According to r2SCAN meta-GGA, BaCo10As6 in Pnma, No. 62 has an energy above hull of 60 meV/atom, a cohesive energy of 4.14 eV/atom, a states at Fermi level of 0.46 per eV per atom, an unenhanced Sommerfeld coefficient of 18.2 mJ/(mol K²) and a density of 7.83 g/cm³. At the r2SCAN meta-GGA level, CaCu in Cmcm, No. 63 shows an energy above hull of 0.0 meV/atom, a cohesive energy of 3.10 eV/atom, a states at Fermi level of 0.53 per eV per atom, an unenhanced Sommerfeld coefficient of 2.50 mJ/(mol K²) and a density of 3.65 g/cm³. Measurements on CaCu (α, Pnma) find a density of 3.52 g/cm³ (X-ray diffraction).